monoclinic Ge2SnTe4 (C2/m)
functional: PBEsol
unit cell volume (14 atoms): 405.9 Å³
volume per atom: 29.00 Å³

monoclinic Ba2ZnAsSb (P21/m)
functional: MACE-MPA-0 (machine-learned potential)
unit cell volume (Z = 2): 359.1 Å³

orthorhombic SrPbSn2O6 (Pmm2)
functional: PBE
unit cell volume: 141.5 Å³
number of formula units Z: 1

rhombohedral BaNi12B6 (R-3m)
functional: r2SCAN
unit cell volume (hexagonal axes, Z = 3): 592.8 Å³

orthorhombic BaSrMg2Ta2N6 (Pmmn)
functional: PBEsol
unit cell volume: 343.0 Å³
number of formula units Z: 2

monoclinic NaCo2MnO6 (Cm)
functional: r2SCAN+U
unit cell volume: 234.0 Å³
number of formula units Z: 2

CaHe2TiF6 (Fm-3m)
functional: PBEsol
unit cell volume: 560.3 Å³
number of formula units Z: 4

orthorhombic lithium vanadyl arsenate (Cmme)
functional: r2SCAN+U
unit cell volume (32 atoms): 378.6 Å³
volume per atom: 11.83 Å³

orthorhombic titania (Pmmn)
functional: r2SCAN+U+rVV10
unit cell volume (6 atoms): 65.76 Å³

hexagonal LiScTa (P63/mmc)
functional: r2SCAN
unit cell volume: 111.8 Å³
number of atoms in the cell: 6

zinc-blende aluminium phosphide (F-43m)
functional: PBE
unit cell volume (Z = 4): 167.4 Å³

TlAlH4 (P4/mmm)
functional: PBE
unit cell volume (6 atoms): 74.21 Å³